## NaYTe2 in R-3m, interstitial H
the study of a defect (r2SCAN+rVV10, against HSE06's band edges) results
mid-gap defect formation energy in the most favourable chemical-potential limit: 1.75 eV